Calculated properties

CuSc7Cl12 (R-3) was studied in r2SCAN, where its net magnetization equals 0.0 μB/atom.

Within r2SCAN, Ti3W (P21/m) is found to have a net magnetization of 0.0 μB/atom.

Within r²SCANh, KCu2NbS4 (Ama2) is found to have a net magnetization of 0.0 μB/atom.

Mn4Pt2Pd2CoNi3 (I4mm) (lattice fixed to that of Mn4Fe2Pd2CoNi3) was studied in r2SCAN, where its net magnetization equals 1.7 μB/atom.

Y2V2Si2C (C2/m) was studied in r2SCAN, where its net magnetization equals 0.0 μB/atom.

Within r2SCAN, La4Ga (P-421c) is found to have a net magnetization of 0.0 μB/atom.

CoAl6Ge2 (P-62m) was studied in r2SCAN, where its net magnetization equals 0.0 μB/atom.

Within r2SCAN, Cu4BrCl5 (Pmmn) is found to have a net magnetization of 0.2 μB/atom.

Within r2SCAN, CaY3Al2 (Pmma) is found to have a net magnetization of 0.0 μB/atom.

VWS3Se (P3m1) (at p = 8 GPa) was studied in r²SCAN+D3(BJ)-ATM, where its net magnetization equals 0.1 μB/atom.

Cu2CdSiTeSe3 (Cm) was studied in r2SCAN, where its net magnetization equals 0.0 μB/atom.

Within r²SCAN+rVV10, ScPS4 (P21/c) is found to have a net magnetization of 0.0 μB/atom.

Within r²SCAN+rVV10, HgGa2S3Cl2 (Amm2) is found to have a net magnetization of 0.0 μB/atom.

Within r2SCAN, Gd3AlCrS7 (P1) is found to have a net magnetization of 0.6 μB/atom.

K7Ba5Cu7O12 (Amm2) was studied in r²SCAN+U, where its net magnetization equals 0.0 μB/atom.

NpSe2 (neptunium diselenide) (P4/nmm) was studied in HSE06, where its net magnetization equals 1.3 μB/atom.